DFT results

| Formula | Symmetry | Theory | 3p-projected electron count per S site in the occupied bands | Barycentre of the filled part of the S 3p band referenced to the Fermi energy [eV] |
|---|---|---|---|---|
| Na<sub>3</sub>PaNp<sub>2</sub>S<sub>6</sub> | #12 | DFT-r2SCAN | 4.7 | -4.24 |